intermetallic ScLiGaAl in Pmmm, orthorhombic; SevenNet-l3i5 (machine-learned potential) (remark: doubtful: it relaxed to a cell whose proportions differ from the given one's by over 8%); unit cell volume 69.77 Å³; number of formula units Z 1; volume per atom 17.44 Å³
KGdCuO3 (potassium gadolinium copper oxide) in C2/m, monoclinic; r2SCAN+U; unit cell volume 345.6 Å³; number of atoms in the cell 24; volume per atom 14.40 Å³